Calculated properties

In3Te2 (space group C2/m); HSE06 hybrid DFT; cell volume: 311.1 Å³; number of formula units Z: 2
HfIr8 (space group I4/mmm); MACE-MPA-0 (machine-learned potential); unit cell volume: 268.4 Å³; number of formula units Z: 2
gamma-copper monoiodide (space group F-43m); GGA-PBE; volume of the unit cell: 227.0 Å³; number of formula units Z: 4
Cd2SeS (space group I-42d); r2SCAN meta-GGA; conventional cell volume: 432.0 Å³; number of atoms in the cell: 16
CsIrS2 (space group R3m); GGA-PBEsol; conventional cell volume (hexagonal axes): 262.0 Å³; number of atoms in the cell: 12; volume per atom: 21.84 Å³
MgZnIn4O8 (space group F-43m); GGA-PBE; volume of the unit cell: 742.0 Å³; number of atoms in the cell: 56
Sc4SbS3 (space group I4/mmm); MACE-MPA-0 (machine-learned potential); cell volume (Z = 2): 316.9 Å³
PdCoOS (space group R3m); PET-MAD-S 1.6 (machine-learned potential); cell volume (hexagonal axes, Z = 3): 151.8 Å³